Simulation summary

CaRuGe [P4/nmm, tetragonal] by DFT (r2SCAN) => states at the Fermi level per eV per atom of its element (Ca 3d) 0.14, states at the Fermi level per eV per atom of its element (Ru 4d) 0.48, states at the Fermi level per eV per atom of its element (Ge 4s) 0.016, states at the Fermi level per eV per atom of its element (Ge 4p) 0.27
FePt₆Ni [P4/mmm, tetragonal], +1.5% (001) biaxial strain by DFT (PBEsol) => lattice constant a 5.513 Å, lattice constant c 7.521 Å, density 18.67 g/cm³, mean distance to the nearest neighbour 2.707 Å, shortest distance from Fe to its first shell of neighbours 2.706 Å, longest distance from Fe to its first shell of neighbours 2.757 Å
Rb₂HgSe₂ [Ibam, orthorhombic] by r2SCAN+rVV10 => mean Bader charge (Rb) 0.80 e, mean Bader charge (Hg) 0.31 e, mean Bader charge (Se) -0.96 e
TlLuBeS₃ [Cmcm, orthorhombic] by DFT (r2SCAN) => hole mass (along c) 0.57 m_e, hole mass (along b) 0.57 m_e, hole mass (along a) 0.95 m_e
Mn6CoRu [P4/mmm], double counting: fixed, bands: r2scan, kelvin: 600 by r2SCAN+DMFT at 600 K with a fixed double counting => magnetic ions' share of the states at the poorer edge of the gap by DMFT, taken as 0 if there is no gap or a wide band sets it 0.00 %, mean lasting moment of the Mn atoms by DMFT 3.00 μB
BaMgSnSb₂ [Cmc2₁, orthorhombic] by r2SCAN+rVV10 => elastic constant (C11) 72.7 GPa, elastic constant (C12) 34.1 GPa, elastic constant (C13) 25.5 GPa, elastic constant (C22) 65.1 GPa, elastic constant (C23) 14.0 GPa, elastic constant (C33) 40.3 GPa
TiGeO₃ [R-3, rhombohedral] by HSE06, with r2SCAN's spin-orbit correction => calculated band gap in the cell 1.84 eV
amorphous C57H43 at 2.481 g/cm³ by r2SCAN+rVV10 (remark: a learned potential made the glass; the glass is under strong stress; this method failed its lab check; its conductivities tend to be low) => Allen-Feldman thermal conductivity (600 K) 2.42 W/(m K)
CaNiAs [I41md] by DFT (r2SCAN) => mean Bader charge (Ca) 1.41 e, mean Bader charge (Ni) -0.35 e, mean Bader charge (As) -1.06 e
Zn₀.₆₂₅Hg₀.₃₇₅Te/MgTe heterojunction, coherently strained to (001)-oriented MgTe by HSE06 with spin–orbit coupling => electron barrier from the first layer into the second 1.214 eV, hole barrier from the first layer into the second 1.015 eV, calculated first layer's gap 0.773 eV, calculated second layer's gap 3.003 eV
Y₄MgS₅ [I4/m, tetragonal] by DFT (r2SCAN) => volume 20.5 Å³/atom
KLiScBr₅ [C2/c, monoclinic] by r2SCAN+rVV10 shifted to the HSE06 gap => onset of direct absorption at 1 per μm 4.43 eV, calculated onset above band gap 0.13 eV, onset of direct absorption at 10 per μm 4.61 eV, direct absorption at 589 nm 0.00 per μm, efficiency of an ideal solar cell 0.5 μm thick by direct absorption 0.0 %
SrPr₂Lu₂O₇ [P2₁, monoclinic] by r2SCAN, without spin-orbit coupling, at 300 K => density-of-states mass of the electrons 2.48 mₑ, density-of-states mass of the holes 3.20 mₑ
AuInSnSe₃ [Cmcm, orthorhombic] by r2SCAN+rVV10 => band centre from the valence band top (filled shells, Sn 5s) -6.43 eV, electrons per atom (filled shells, Sn 5p) 1.9, electrons per atom (filled shells, Se 4p) 4.5, band centre from the valence band top (filled shells, Se 4p) -3.28 eV
MgGeSi [Cmcm, orthorhombic] by DFT (r2SCAN) => net moment 0.00 μB/atom
CoPt₄ [I4/m, tetragonal] by PBEsol+DMFT => largest lasting moment of a d shell in the paramagnet 1.550 μB, largest instantaneous moment of a d shell 1.882 μB, mass enhancement of the quasiparticles 2.425